{"compound": "As1 In1 Te1 Zn1", "space_group": "R3m", "method": "r2SCAN, from the elastic constants", "longitudinal sound speed of a polycrystal [km/s]": 3.98, "shear sound speed of a polycrystal [km/s]": 2.17, "Debye temperature from the elastic constants [K]": 234}